OsO2 (osmium oxide) [P4_2/mnm, No. 136]
functional: DFT-PBE
min. optical phonon freq. at Γ (imag. as negative): 151.7 cm-1

TiWC [P3m1]
functional: DFT-r2SCAN
min. optical phonon freq. at Γ (imag. as negative): 180.4 cm-1

Al3P2Sb [I-4m2, No. 119], in the unit cell of Ga3P2Sb
functional: DFT-PBEsol
calculated Eg (direct): 1.093 eV

LuO(OH)·H2O [P2_1, No. 4]
functional: r2SCAN+D4
volumetric mass density: 5.00 g/cc
energy above the lowest-energy combination of other phases: 39 meV per atom

InI3 (indium iodide) [R-3, No. 148]
functional: r2SCAN+rVV10
volumetric mass density: 5.28 g/cc
energy above the lowest-energy combination of other phases: -131 meV per atom
E_coh: 2.37 eV per atom
observed: InI3 (P21/c): cohesive energy = 2.06 eV per atom (heats of formation); InI3 (monoclinic, P21/c): density = 4.69 g/cm³ (298 K)

hexagonal WC
functional: DFT-r2SCAN
min. optical phonon freq. at Γ (imag. as negative): 568.9 cm-1
phonon-limited in-plane resistivity ρab at 300 K: 12.92 μΩ cm
ρc (phonon-limited, 300 K): 12.65 μΩ cm
electron-phonon mass enhancement parameter λ: 0.159
300 K electron mean free path: 25.12 nm
observed: resistivity = 19.2 μΩ cm (printed as conductivity), resistivity = 20 μΩ cm (hexagonal, 293 K)

Ti2YN (titanium yttrium nitride) [P6_3/mmc, No. 194], in the unit cell of Ti2InN
functional: DFT-PBEsol
avg. NN distance rNN: 2.290 angstrom
Y-site bond length averaged over the 12 nearest neighbours: 3.020 angstrom

U2TiO6 [C2/c]
functional: DFT-r2SCAN
atomic volume: 12.6 Å^3/atom

BaHfP2 (barium hafnium phosphide) [R-3m, No. 166]
functional: DFT-r2SCAN
volumetric mass density: 6.38 g/cc
energy above the lowest-energy combination of other phases: 14 meV per atom
E_coh: 5.11 eV per atom
total density of states (TDOS) at EF: 0.12 per eV per atom

CsYTe2 (cesium yttrium telluride) [P6_3/mmc, No. 194]
functional: r2SCAN+rVV10, averaged at 300 K
mean hole effective mass mh*: 0.67 m_0

Mn3Ca2Sb2O12 [R3, No. 146]
functional: DFT-r2SCAN
calculated energy band gap: 1.46 eV

Zn2CdSeTe2 [I-4m2, No. 119]
functional: DFT-PBEsol
θD from the mean sound velocity: 208.6 K

H3F6N [R3, No. 146]
functional: r2SCAN+rVV10
atomic volume: 10.7 Å^3/atom

rock-salt ScAs [Fm-3m, No. 225]
functional: linear response in PBEsol
dimensionless e-ph coupling constant: 0.12

PON [P2_12_12_1, No. 19]
functional: DFT-HSE06
atomic volume: 12.5 Å^3/atom

Tl3InCl4 (thallium indium chloride) [Pmm2, No. 25]
functional: G0W0 with spin-orbit coupling
calculated energy band gap: 2.96 eV